DFT results

r2SCAN+rVV10 run on Cs2LiAs7 (space group R3m) finished: magnetic moment per formula unit = 0.00 μB